Calculated properties

## cubic NiRh2Ge (Fm-3m), (110) surface, 6.2 Å slab
PBEsol+DMFT results
largest lasting magnetic moment of any d shell in the paramagnetic regime: 0.745 μ_B
largest equal-time local magnetic moment of any d shell: 1.203 μ_B

## orthorhombic Al2CoY (Cmcm), at the lattice parameters of YPdAl2
PBEsol+DMFT results
largest lasting magnetic moment of any d shell in the paramagnetic regime: 0.169 μ_B
largest equal-time local magnetic moment of any d shell: 1.391 μ_B
quasiparticle mass enhancement factor m*/mb: 1.177

## orthorhombic Ir5Nb2Ta2 (Immm)
PBEsol+DMFT results
largest lasting magnetic moment of any d shell in the paramagnetic regime: 0.071 μ_B
largest equal-time local magnetic moment of any d shell: 1.698 μ_B
quasiparticle mass enhancement factor m*/mb: 1.033

## trigonal NiSr3As2O9 (P-3m1)
PBEsol+DMFT results
largest lasting magnetic moment of any d shell in the paramagnetic regime: 1.828 μ_B
largest equal-time local magnetic moment of any d shell: 1.875 μ_B